{"compound": "Ag₂PSe₄", "space_group": "Cmcm", "method": "r2SCAN meta-GGA", "remark": "metallic, and in good metals electrons carry most of the heat", "Pugh ratio (K/G)": 3.52, "longitudinal acoustic velocity [km s⁻¹]": 2.93, "transverse speed of sound [km s⁻¹]": 1.33, "Debye-averaged speed of sound [km s⁻¹]": 1.50, "θD [K]": 154, "minimum phonon thermal conductivity [W/(m K)]": 0.37}
{"compound": "I₇Nb₃Te", "space_group": "P3m1", "method": "r2SCAN+rVV10", "Pugh ratio (K/G)": 1.57, "longitudinal acoustic velocity [km s⁻¹]": 2.93, "transverse speed of sound [km s⁻¹]": 1.72, "Debye-averaged speed of sound [km s⁻¹]": 1.91, "θD [K]": 178, "minimum phonon thermal conductivity [W/(m K)]": 0.35}
{"compound": "B₄Ca₂Co₂Ir₂Rh", "space_group": "Fmmm", "method": "r2SCAN meta-GGA", "remark": "metallic, and in good metals electrons carry most of the heat", "Pugh ratio (K/G)": 2.16, "longitudinal acoustic velocity [km s⁻¹]": 5.91, "transverse speed of sound [km s⁻¹]": 3.16, "Debye-averaged speed of sound [km s⁻¹]": 3.53, "θD [K]": 447, "minimum phonon thermal conductivity [W/(m K)]": 1.2}
{"compound": "NdRh₃Si₂", "space_group": "P6/mmm", "method": "r2SCAN meta-GGA", "remark": "metallic, and in good metals electrons carry most of the heat", "Pugh ratio (K/G)": 1.75, "longitudinal acoustic velocity [km s⁻¹]": 6.14, "transverse speed of sound [km s⁻¹]": 3.50, "Debye-averaged speed of sound [km s⁻¹]": 3.89, "θD [K]": 457, "minimum phonon thermal conductivity [W/(m K)]": 1.1}